Calculated properties

- Al8 Co4 Ir1 Rh3 (P4/mmm): MACE-MPA-0 (machine-learned potential) conventional cell volume (16 atoms) 202.9 Å³, volume per atom 12.68 Å³
- Ba1 Hg1 O2 (R-3m): HSE unit cell volume (hexagonal axes, 12 atoms) 287.0 Å³
- sudovikovite (PtSe2): r2SCAN+rVV10 cell volume V 63.80 Å³, number of atoms in the cell 3, volume per atom 21.27 Å³
- Au1 Cu4 Zr1 (F-43m): AM05 unit-cell volume (Z = 4) 325.7 Å³
- Mn1 Ni1 (P4/mmm): GGA-PBEsol volume of the conventional unit cell 22.12 Å³, number of atoms in the cell 2, volume per atom 11.06 Å³
- Pt5Cu7 (Cmmm): r²SCAN cell volume (Z = 2) 318.8 Å³, volume per atom 13.28 Å³
- Rh9 Sb2 Ti1 (P-3m1): r²SCAN unit cell volume 176.8 Å³, number of formula units Z 1, volume per atom 14.73 Å³
- C10H5Cl2NO2 (P-1): r2SCAN+rVV10 unit-cell volume 441.2 Å³, number of formula units Z 2
- Co1 Mn2 Pb1 (F-43m): GGA-PBEsol volume of the conventional unit cell (Z = 4) 229.0 Å³
- Ba1 S1 Se1 (Cmcm): vdW-DF3-opt1 cell volume 352.2 Å³, number of atoms in the cell 12, volume per atom 29.35 Å³
- Cl8 Li2 Mg3 (C2/m): r²SCAN conventional cell volume 551.2 Å³, number of atoms in the cell 26, volume per atom 21.20 Å³
- Ni3 O4 Sr1 (Pm-3n): CHGNet 0.3.0 (machine-learned potential) cell volume (Z = 2) 191.7 Å³